Simulation summary

r2SCAN + spin-orbit coupling run on grossite (CaAl4O7), free carriers (electrons) finished: thermopower S with 1e+18 carriers/cm³ at 600 K = -477 μV K⁻¹, thermopower S with 1e+19 carriers/cm³ at 600 K = -282 μV K⁻¹, thermopower S with 1e+20 carriers/cm³ at 600 K = -112 μV K⁻¹
HSE06 + spin-orbit coupling run on Cs2PtH6 [Fm-3m], holes finished: thermopower S with 1e+18 carriers/cm³ at 600 K = 785 μV K⁻¹, thermopower S with 1e+19 carriers/cm³ at 600 K = 587 μV K⁻¹, thermopower S with 1e+20 carriers/cm³ at 600 K = 389 μV K⁻¹, thermopower S with 1e+21 carriers/cm³ at 600 K = 194 μV K⁻¹
HSE06 + spin-orbit coupling run on La3BiO7 [Cmcm, no. 63], free carriers (electrons) finished: thermopower S with 1e+18 carriers/cm³ at 600 K = -536 μV K⁻¹, thermopower S with 1e+19 carriers/cm³ at 600 K = -340 μV K⁻¹, thermopower S with 1e+20 carriers/cm³ at 600 K = -159 μV K⁻¹, thermopower S with 1e+21 carriers/cm³ at 600 K = -45 μV K⁻¹
r2SCAN + spin-orbit coupling run on TbCuPb [P63mc], holes (remark: The undoped crystal's own electrons and holes change the coefficient by 10 μV/K or more up to 10²⁰ per cm³ at 300 K, up to 10²⁰ at 600 K and up to 10²¹ at 900 K, and the second set's often at heavier doping and lower temperature too. Those values, of which some even have their sign reversed, hang on the overlap, and on giving electrons and holes the same relaxation time. r2SCAN can close a real gap. In the DFT code and without spin-orbit coupling, HSE06 gives these bands no gap) finished: thermopower S with 1e+18 carriers/cm³ at 600 K = -28 μV K⁻¹, thermopower S with 1e+19 carriers/cm³ at 600 K = -28 μV K⁻¹, thermopower S with 1e+20 carriers/cm³ at 600 K = -27 μV K⁻¹, thermopower S with 1e+21 carriers/cm³ at 600 K = 13 μV K⁻¹
r2SCAN + spin-orbit coupling run on La3YSc4O12 [Pm, no. 6], free carriers (electrons) finished: thermopower S with 1e+18 carriers/cm³ at 600 K = -673 μV K⁻¹, thermopower S with 1e+19 carriers/cm³ at 600 K = -475 μV K⁻¹, thermopower S with 1e+20 carriers/cm³ at 600 K = -282 μV K⁻¹, thermopower S with 1e+21 carriers/cm³ at 600 K = -118 μV K⁻¹
r2SCAN + spin-orbit coupling run on NbSeCl3 [P2/c], holes (remark: The undoped crystal's own electrons and holes change the coefficient by 10 μV/K or more up to 10¹⁹ per cm³ at 900 K, and the second set's often at heavier doping and lower temperature too. Those values hang on the gap, and on giving electrons and holes the same relaxation time. r2SCAN usually makes a gap too narrow. HSE06 gives these bands a gap of 1.81 eV) finished: thermopower S with 1e+18 carriers/cm³ at 600 K = 675 μV K⁻¹, thermopower S with 1e+19 carriers/cm³ at 600 K = 478 μV K⁻¹, thermopower S with 1e+20 carriers/cm³ at 600 K = 282 μV K⁻¹, thermopower S with 1e+21 carriers/cm³ at 600 K = 104 μV K⁻¹
r2SCAN + spin-orbit coupling run on AgZnInTe3 [Cm, no. 8], hole carriers (remark: The undoped crystal's own electrons and holes change the coefficient by 10 μV/K or more up to 10¹⁸ per cm³ at 600 K and up to 10¹⁹ at 900 K, and the second set's often at heavier doping and lower temperature too. Those values hang on the gap, and on giving electrons and holes the same relaxation time. r2SCAN usually makes a gap too narrow. HSE06 gives these bands a gap of 0.87 eV) finished: thermopower S with 1e+18 carriers/cm³ at 600 K = 513 μV K⁻¹, thermopower S with 1e+19 carriers/cm³ at 600 K = 351 μV K⁻¹, thermopower S with 1e+20 carriers/cm³ at 600 K = 180 μV K⁻¹, thermopower S with 1e+21 carriers/cm³ at 600 K = 53 μV K⁻¹
r2SCAN + spin-orbit coupling run on Cu2ZnSnTeSe3 [Cm, no. 8], free carriers (electrons) (remark: The undoped crystal's own electrons and holes change the coefficient by 10 μV/K or more up to 10¹⁹ per cm³ at 300 K, up to 10¹⁹ at 600 K and up to 10²⁰ at 900 K, and the second set's often at heavier doping and lower temperature too. Those values hang on the overlap, and on giving electrons and holes the same relaxation time. r2SCAN can close a real gap. HSE06 gives these bands a gap of 0.48 eV) finished: thermopower S with 1e+18 carriers/cm³ at 600 K = -47 μV K⁻¹, thermopower S with 1e+19 carriers/cm³ at 600 K = -74 μV K⁻¹, thermopower S with 1e+20 carriers/cm³ at 600 K = -104 μV K⁻¹
r2SCAN + spin-orbit coupling run on Ag2Al2GeO6 [C2/m], holes finished: thermopower S with 1e+18 carriers/cm³ at 600 K = 732 μV K⁻¹, thermopower S with 1e+19 carriers/cm³ at 600 K = 533 μV K⁻¹, thermopower S with 1e+20 carriers/cm³ at 600 K = 335 μV K⁻¹, thermopower S with 1e+21 carriers/cm³ at 600 K = 141 μV K⁻¹
hybrid DFT (HSE06) run on M-NdNbO4, free carriers (electrons) finished: thermopower S with 1e+18 carriers/cm³ at 600 K = -707 μV K⁻¹, thermopower S with 1e+19 carriers/cm³ at 600 K = -510 μV K⁻¹, thermopower S with 1e+20 carriers/cm³ at 600 K = -319 μV K⁻¹, thermopower S with 1e+21 carriers/cm³ at 600 K = -154 μV K⁻¹
r2SCAN + spin-orbit coupling run on post-aragonite SrCO3 [Pmmn, no. 59], free carriers (electrons) finished: thermopower S with 1e+18 carriers/cm³ at 600 K = -849 μV K⁻¹, thermopower S with 1e+19 carriers/cm³ at 600 K = -650 μV K⁻¹, thermopower S with 1e+20 carriers/cm³ at 600 K = -452 μV K⁻¹, thermopower S with 1e+21 carriers/cm³ at 600 K = -254 μV K⁻¹
HSE06 + spin-orbit coupling run on AlSnSe [R-3m], electrons finished: thermopower S with 1e+19 carriers/cm³ at 600 K = -18 μV K⁻¹, thermopower S with 1e+20 carriers/cm³ at 600 K = -31 μV K⁻¹, thermopower S with 1e+21 carriers/cm³ at 600 K = -60 μV K⁻¹